Simulation summary

Compound	Space group	System	Theory	Remark	Result	experiment
copper manganese telluride CuMn5Te8	F-43m	-	r2SCAN+rVV10	-	3d orbital population per Cu atom (occupied states) 9.8; occupied Cu 3d band center relative to the Fermi level -2.63 eV; 3d orbital population per Mn atom (occupied states) 5.4; occupied Mn 3d band center relative to the Fermi level -3.66 eV; 5s orbital population per Te atom (occupied states) 1.9; occupied Te 5s band center relative to the Fermi level -11.42 eV	-
Ni2In-type SrF2	P63/mmc	-	DFT-r2SCAN	has imaginary modes; without LO-TO splitting	highest-frequency Γ mode without LO–TO splitting 376 1/cm	SrF2 (fluorite, Fm-3m): highest zone-centre phonon 383 cm⁻¹ (300 K)
Bi2Cu2O2TeS	P4mm	-	HSE06+SOC	-	undoped conductivity σ along lattice vector a divided by scattering time τ at 300 K 0.026 ×10¹⁸ per Ω m s; undoped conductivity σ along lattice vector a divided by scattering time τ at 600 K 0.97 ×10¹⁸ per Ω m s; undoped conductivity σ along lattice vector a divided by scattering time τ at 900 K 3.9 ×10¹⁸ per Ω m s; intrinsic c-axis conductivity per unit relaxation time (σc/τ) at T = 300 K 0.0022 ×10¹⁸ per Ω m s; intrinsic c-axis conductivity per unit relaxation time (σc/τ) at T = 600 K 0.056 ×10¹⁸ per Ω m s; intrinsic c-axis conductivity per unit relaxation time (σc/τ) at T = 900 K 0.22 ×10¹⁸ per Ω m s	-
Zr4Ni2N	Fd-3m	-	DFT-r2SCAN	-	real permittivity ε′ at 633 nm 4.4; imaginary part of the dielectric function at 633 nm 17	-
P63/mmc Cr2AlC(0001) on Fm-3m KF(100)	-	-	r2SCAN+rVV10	this method failed a lab check: work of separation	ideal work of separation 0.40 J/m2	-
Li4Mn3Sb(PO4)4	P1	-	r2SCAN+U	-	3d orbital population per Mn atom (occupied states) 5.2; occupied Mn 3d band center relative to the valence band maximum -3.03 eV; 5s orbital population per Sb atom (occupied states) 1.8; occupied Sb 5s band center relative to the valence band maximum -7.62 eV; 5p orbital population per Sb atom (occupied states) 1.9; occupied Sb 5p band center relative to the valence band maximum -3.38 eV	-
a-TiO2–PbO–Nb2O5 (70.7 mol% TiO2, 20.7 mol% PbO, 8.7 mol% Nb2O5)	-	-	r2SCAN+rVV10	a learned potential made the glass; this method failed its lab check; its conductivities tend to be low	κAF at 100 K 0.401 W m⁻¹ K⁻¹; κAF at 150 K 0.581 W m⁻¹ K⁻¹; κAF at 200 K 0.712 W m⁻¹ K⁻¹; κAF at 250 K 0.806 W m⁻¹ K⁻¹; κAF at 400 K 0.957 W m⁻¹ K⁻¹; κAF at 500 K 1.00 W m⁻¹ K⁻¹	-
coesite (silicon(IV) oxide)	C2/c	S(O), site 8f at 0.21 0.46 0.98	DFT-HSE06	-	charge-state transition level (2+/+) referenced to the VBM 0.60 eV; charge-state transition level (2+/+) under the CBM 7.11 eV; charge-state transition level (+/0) referenced to the VBM 1.56 eV; charge-state transition level (+/0) under the CBM 6.15 eV	-
As2SbTe3	P-3m1	-	BEEF-vdW	doubtful: it includes the strain energy of another functional's geometry	formation energy from the elements 0.03 eV atom⁻¹	-
intermetallic V3W3Mo	P-1	-	DFT-r2SCAN	-	minimum V–Mo interatomic distance 2.63 Å; minimum V–W interatomic distance 2.64 Å; dNN(W–W) 2.66 Å	-
La5AuS4	C2/m	-	r2SCAN+rVV10	-	average Bader volume of La 22.7 Å³; average Bader volume of Au 35.5 Å³; average Bader volume of S 28.3 Å³	-
LaBSe3	Pna2_1	-	DFT-r2SCAN	-	conduction-band effective mass along c 2.3 mₑ; me*[100] 2.5 mₑ; electron effective mass along the b axis 3.8 mₑ	-
MgSnF6 (magnesium hexafluorostannate)	R-3	(11-20) face, 13.3 Å film	HSE12	-	E_vac − E_CBM 3.83 eV	-
La2Rh3CuAs4	P-4m2	-	DFT-r2SCAN	-	wavelength of the reflectance dip 570 nm; reflectivity at the bottom of the spectral dip 36 %	-
barium tantalum nitride Ba2TaN3	Cmcm	-	DFT-r2SCAN	-	E_hull 35 meV per atom; atomisation energy per atom 5.68 eV atom⁻¹; calculated density 6.52 g cm⁻³; formation energy per atom including spin-orbit coupling -1.284 eV atom⁻¹	-
vacancy-ordered double perovskite cesium hexaiodostannate(IV)	-	holes	r2SCAN+SOC	The undoped crystal's own electrons and holes change the coefficient by 10 μV/K or more up to 10¹⁸ per cm³ at 300 K, up to 10¹⁹ at 600 K and up to 10²⁰ at 900 K, and the second set's often at heavier doping and lower temperature too. Those values, of which some even have their sign reversed, hang on the gap, and on giving electrons and holes the same relaxation time. r2SCAN usually makes a gap too narrow. HSE06 gives these bands a gap of 0.64 eV	maximum PF/τ at 300 K with a Seebeck coefficient of at least 100 μV/K in magnitude 7.6 ×10¹⁰ W/(m K² s)	-
intermetallic BaCaAu2	Amm2	-	DFT-r2SCAN	-	EFG Vzz (Ba) 0.21 ×10²¹ V/m²; Ba quadrupolar coupling constant CQ (absolute value) 1.21 MHz; maximum barium nuclear quadrupole resonance (NQR) frequency 0.628 MHz; EFG Vzz (Ca) 1.15 ×10²¹ V/m²; electric field gradient asymmetry η at the calcium nucleus 0.26	-
Bi4Se5S	C2/m	-	HSE06+SOC	-	undoped Seebeck coefficient along the third-best conducting direction at 300 K -13 μV K⁻¹; undoped Seebeck coefficient along the third-best conducting direction at 600 K 42 μV K⁻¹; undoped Seebeck coefficient along the third-best conducting direction at 900 K 84 μV K⁻¹	-
CdSnP2(110) [I-42d]/MgGeAs2(110) [I-42d] junction	-	-	r2SCAN+rVV10 with dielectric-dependent hybrid r2SCAN band edges	not checked against measurements	VBM of CdSnP2 relative to MgGeAs2 0.04 eV; CBM of CdSnP2 relative to MgGeAs2 -0.35 eV	-
C8H8NO9Pr	P-1	-	r2SCAN+rVV10	-	formation energy from the elements -1.05 eV atom⁻¹	-
zinc titanium oxide Zn3Ti2O7	Cmc2_1	holes	HSE06+SOC	-	peak τ-scaled power factor σS²/τ at 300 K 14 ×10¹⁰ W/(m K² s); peak τ-scaled power factor σS²/τ at 600 K 27 ×10¹⁰ W/(m K² s); peak τ-scaled power factor σS²/τ at 900 K 32 ×10¹⁰ W/(m K² s)	-
sodium bismuth plutonium sulfide Na4BiPu3S8	R-3m	-	r2SCAN shifted to the HSE06 gap	-	ordinary-ray index of refraction at a wavelength of 589 nm 2.57; refractive index n in the crystallographic c direction at λ = 589 nm 2.24	-
Ti5GeSi2	I4/mcm	-	DFT-r2SCAN	-	V/N 15.6 Å³/atom	-
Cd2Os(CN)6 (cadmium hexacyanoosmate(II))	P-31m	-	DFT-r2SCAN	-	298 K rms displacement ⟨u_c²⟩^(1/2) of cadmium atoms 0.112 Å; square root of the mean-square displacement (MSD) of Cd along an axis normal to c at 298 K 0.101 Å; 298 K rms displacement ⟨u_c²⟩^(1/2) of osmium atoms 0.077 Å; square root of the mean-square displacement (MSD) of Os along an axis normal to c at 298 K 0.090 Å; 298 K rms displacement ⟨u_c²⟩^(1/2) of carbon atoms 0.099 Å; square root of the mean-square displacement (MSD) of C along an axis normal to c at 298 K 0.107 Å	-